## ZrCu4Si2 (P42/mnm)
r2SCAN results
elastic modulus c11: 218 GPa
elastic modulus c12: 134 GPa
elastic modulus c13: 115 GPa
elastic modulus c33: 256 GPa
elastic modulus c44: 86.8 GPa
elastic modulus c66: 86.4 GPa

## La3PtAl3Ge2 (P-62m)
r2SCAN results
elastic modulus c11: 79.6 GPa
elastic modulus c12: 76.3 GPa
elastic modulus c13: 56.9 GPa
elastic modulus c33: 167 GPa
elastic modulus c44: 73.6 GPa

## Sc2PtSi2 (C2/m)
r2SCAN results
elastic modulus c44: 63.0 GPa
elastic modulus c55: 72.4 GPa
elastic modulus c66: 67.7 GPa
elastic modulus c15: 6.1 GPa
elastic modulus c25: 11.8 GPa
elastic modulus c35: 14.1 GPa

## Mg2NiP (Amm2)
r2SCAN results
elastic modulus c11: 114 GPa
elastic modulus c12: 65.1 GPa
elastic modulus c13: 68.5 GPa
elastic modulus c22: 117 GPa
elastic modulus c23: 45.0 GPa
elastic modulus c33: 143 GPa

## Sc2SbSe (Pnma)
r2SCAN results
elastic modulus c44: 49.0 GPa
elastic modulus c55: 67.1 GPa
elastic modulus c66: 49.6 GPa

## Ta2Pd9Au (P4/mmm)
r2SCAN results
elastic modulus c11: 288 GPa
elastic modulus c12: 163 GPa
elastic modulus c13: 158 GPa
elastic modulus c33: 275 GPa
elastic modulus c44: 96.5 GPa
elastic modulus c66: 111 GPa

## σ-Ta2Al (P42/mnm)
r2SCAN results
elastic modulus c11: 348 GPa
elastic modulus c12: 102 GPa
elastic modulus c13: 107 GPa
elastic modulus c33: 339 GPa
elastic modulus c44: 93.0 GPa
elastic modulus c66: 111 GPa

## Li8Mn2Pa2O11 (P1)
r²SCAN+U results
elastic modulus c11: 124 GPa
elastic modulus c12: 47.6 GPa
elastic modulus c13: 30.6 GPa
elastic modulus c22: 170 GPa
elastic modulus c23: 60.4 GPa
elastic modulus c33: 114 GPa

## Cu3NbSe2S2 (Cmm2)
r2SCAN results
elastic modulus c11: 82.4 GPa
elastic modulus c12: 32.3 GPa
elastic modulus c13: 15.9 GPa
elastic modulus c22: 71.1 GPa
elastic modulus c23: 15.5 GPa
elastic modulus c33: 90.7 GPa

## Pd3Cu4Au2 (C2/m)
r2SCAN results
elastic modulus c11: 228 GPa
elastic modulus c12: 154 GPa
elastic modulus c13: 117 GPa
elastic modulus c22: 221 GPa
elastic modulus c23: 138 GPa
elastic modulus c33: 256 GPa

## TaMoS4 (Cm)
r²SCAN+rVV10 results
elastic modulus c44: 78.3 GPa
elastic modulus c55: 18.0 GPa
elastic modulus c66: 16.8 GPa
elastic modulus c15: 1.7 GPa
elastic modulus c25: -9.6 GPa
elastic modulus c35: -24.7 GPa

## ScMgPt2Ga4 (Amm2)
r2SCAN results
elastic modulus c11: 131 GPa
elastic modulus c12: 109 GPa
elastic modulus c13: 89.1 GPa
elastic modulus c22: 196 GPa
elastic modulus c23: 78.9 GPa
elastic modulus c33: 198 GPa

## Sr5Mn3O12F (P63/m)
r²SCAN+U results
elastic modulus c11: 123 GPa
elastic modulus c12: 51.8 GPa
elastic modulus c13: 50.9 GPa
elastic modulus c33: 147 GPa
elastic modulus c44: 31.1 GPa

## LaNi2In2 (C2/m)
r2SCAN results
elastic modulus c11: 120 GPa
elastic modulus c12: 62.3 GPa
elastic modulus c13: 65.5 GPa
elastic modulus c22: 113 GPa
elastic modulus c23: 69.5 GPa
elastic modulus c33: 134 GPa

## Ag2CuPO4 (P1)
r2SCAN results
elastic modulus c11: 117 GPa
elastic modulus c12: 76.8 GPa
elastic modulus c13: 70.0 GPa
elastic modulus c22: 111 GPa
elastic modulus c23: 71.0 GPa
elastic modulus c33: 93.8 GPa

## LaCoN3 (P-1)
r2SCAN results
elastic modulus c45: 7.2 GPa
elastic modulus c46: -1.4 GPa
elastic modulus c56: -12.4 GPa